[r²SCAN] chromium(II) selenide (No. 194) (remark: not the ground state): unit cell volume (4 atoms) = 77.09 Å³